{"compound": "technetium hydride (Tc4H3)", "space_group": "Fd-3m, No. 227", "method": "DFT-r2SCAN", "volume of the conventional unit cell (Z = 8) [Å³]": 511.3}